* Ba2CoVO6 (Pmm2): PBEsol (remark: another spin order may be lower) total spin moment 2.98 μB/formula unit
* MnCo4Ge6 (I-42m): PBEsol net moment 4.52 μB per formula unit